Computed values

Calculations on MgPd$_{5}$Ga$_{2}$ [I4/mmm] with r²SCAN yield a ρ of 9.731 g/cm3, an average distance from each atom to its closest neighbor of 2.635 Å, a cell parameter a of 4.099 Å, a c-axis length of 14.13 Å and an average Ga-site bond length (12 nearest neighbors) of 2.692 Å. With r²SCAN, we obtain for Ca$_{3}$Ag(CO$_{3}$)$_{4}$ [C2] a ρ of 3.08 g/cm3. Calculations on Ru$_{2}$VO$_{6}$ [P2$_{1}$/c] with r²SCAN+U yield a ρ of 6.26 g/cm3, a formation energy with respect to competing phases of 10 meV/atom and a total DOS at the Fermi energy of 0.33 per eV per atom. Calculations on Ba$_{2}$S$_{3}$ [I4$_{1}$md] with r²SCAN yield a ρ of 4.22 g/cm3, a formation energy with respect to competing phases of 49 meV/atom and an E$_{coh}$ of 4.51 eV per atom. As measured, Ba2S3 (I41md) has a density of 4.13 g/cm³ (single crystal, X-ray density, X-ray diffraction). With rVV10, we obtain for C$_{2}$H$_{14}$F$_{4}$O$_{5}$TeZr [P$\bar{1}$] a ρ of 2.543 g/cm3, an average distance from each atom to its closest neighbor of 1.232 Å, a cell parameter a of 7.300 Å, a b of 8.493 Å, a c-axis length of 9.564 Å and an average first-shell bond length around the Te site of 1.925 Å. Calculations on K$_{24}$Ag$_{7}$BiF$_{48}$ [P$\bar{1}$] with r²SCAN yield a ρ of 3.49 g/cm3, a formation energy with respect to competing phases of 2 meV/atom and an E$_{coh}$ of 3.47 eV per atom. With r²SCAN+rVV10, we obtain for SiO$_{2}$-B$_{2}$O$_{3}$ glass (molar ratio 75:25) (remark: a learned potential made the glass) a mass density of 2.104 g/cm3, a Young's modulus of elasticity of 44.176 GPa, a mean coordination of the cations of 3.595, an average bond length of 1.536 Å and a formation energy per atom (E$_{form}$) of -2.801 eV per atom. With r²SCAN, we obtain for FeN2 [Pnnm] a ρ of 5.77 g/cm3. With r²SCAN, we obtain for Cr$_{2}$Mn$_{2}$Ir$_{3}$Pt [Pmm2] a ρ of 14.74 g/cm3, a formation energy with respect to competing phases of 49 meV/atom, an E$_{coh}$ of 5.44 eV per atom and a total DOS at the Fermi energy of 0.62 per eV per atom. With r²SCAN, we obtain for CdGaSbTe [R3m] a ρ of 5.62 g/cm3, a formation energy with respect to competing phases of 44 meV/atom and an E$_{coh}$ of 2.54 eV per atom. With r²SCAN+U, we obtain for WO$_{2}$ [P4$_{2}$/mnm] a ρ of 10.23 g/cm3, a formation energy with respect to competing phases of 44 meV/atom and a total DOS at the Fermi energy of 0.05 per eV per atom. When WO2 (monoclinic, P21/c) is measured, the density is 10.8 g/cm³ (298 K). With r²SCAN, we obtain for monoclinic MgWO$_{4}$ a ρ of 6.89 g/cm3, a formation energy with respect to competing phases of -99 meV/atom and an E$_{coh}$ of 6.16 eV per atom. As measured, it has a density of 6.89 g/cm³. Calculations on amorphous Al60La40 oxide with r²SCAN+rVV10 (remark: a learned potential made the glass) yield a mass density of 4.700 g/cm3, a Young's modulus of elasticity of 104.815 GPa, a mean coordination of the cations of 5.467, an average bond length of 2.174 Å and a formation energy per atom (E$_{form}$) of -3.475 eV per atom. With r²SCAN+rVV10, we obtain for Ta$_{2}$O$_{5}$-La$_{2}$O$_{3}$-Nb$_{2}$O$_{5}$-TiO$_{2}$ glass (molar ratio 45.9:27.5:10.1:16.5) (remark: a learned potential made the glass) a mass density of 6.74 g/cm3. Calculations on Cs$_{3}$InBi$_{2}$ [Ibam] with r²SCAN+rVV10 yield a ρ of 5.35 g/cm3, a formation energy with respect to competing phases of 16 meV/atom and an E$_{coh}$ of 2.22 eV per atom. Calculations on ordered CaTe$_{0.75}$S$_{0.25}$ [R3m] with r²SCAN+rVV10 yield a ρ of 2.99 g/cm3, a formation energy with respect to competing phases of 368 meV/atom and an E$_{coh}$ of 4.13 eV per atom.